DFT results

[PET-OMat-S (machine-learned potential)] K2TaNbO6 (space group P4/mmm): unit cell volume = 132.0 Å³, number of atoms in the cell = 10